First-principles data

| Formula | Symmetry | Method | Double refraction | n |
|---|---|---|---|---|
| Ca7(CN2)3F8 | R-3m, No. 166 | r2SCANh, of the electrons alone, at long wavelengths | 0.158 | 1.585 |
| Ba3BO4F | I4/mcm, No. 140 | r2SCAN, of the electrons alone, at long wavelengths | 0.007 | 1.928 |
| Ti3SnO8 | P2/m, No. 10 | r2SCANh, of the electrons alone, at long wavelengths | 0.241 | 2.362 |
| HgTi2O5 | P-1, No. 2 | r2SCANh, of the electrons alone, at long wavelengths | 0.272 | 1.952 |